Calculated properties

According to r2SCAN, ZnHfB2O6 [R-3] has a magnetic moment of 0.0 μB/atom.
At the r2SCAN+rVV10 level, SiP2 [I-42m] shows a density of 2.73 g/cm³, a cohesive energy of 4.00 eV/atom and a states at Fermi level of 0.227 per eV per atom.
According to r2SCAN, RuFeO3F2 [C2] has a volume of 11 Å³/atom.
According to PBE, RhCoFe2 [F-43m] has a density of 9.04 g/cm³, an energy above competing phases of 104 meV/atom, a cohesive energy of 5.10 eV/atom and a states at Fermi level of 0.99 per eV per atom.
At the LDA level, a freestanding sheet of alpha-GeSe (4-layer-thick film) shows a cleavage energy of 0.4 J/m2.
At the r2SCAN level, Sn2P2Se6 [Pc] shows an electronic permittivity by r2SCAN of 9.35.
According to r2SCAN, BaMgAg2 [Cmcm] has a volume of 28 Å³/atom.
According to r2SCAN, Co5Fe3B2 [P4/mbm] has a density of 8.04 g/cm³, an energy above competing phases of 65 meV/atom, a cohesive energy of 5.18 eV/atom and a states at Fermi level of 0.33 per eV per atom.
At the PBEsol level, Cd at the Al position (site 2 of 2) in Zr2Al4C5 [R-3m] (8.33% Cd doping) shows a density of states within about 0.4 eV of the Fermi level of 0.189 states/eV per atom.
According to r2SCAN, of the electrons alone, at long wavelengths, KNa(N3)2 [P4/mcc] has a refractive index of 1.608 and a birefringence of 0.251.
At the r2SCAN level, Cd3SrLi2 [P6/mmm] shows a highest vibration at Γ, without the longitudinal shift of 362 cm⁻¹, a lowest optical vibration of 50 cm⁻¹ and a frequency of Sr in step with its own copies of 84 cm⁻¹.
Experiment gives Ag (Fm-3m) a work function of 4.3 eV (bulk). According to r2SCAN, the 4H-Ag (10-10) surface [P63/mmc] has a work function of 4.3 eV.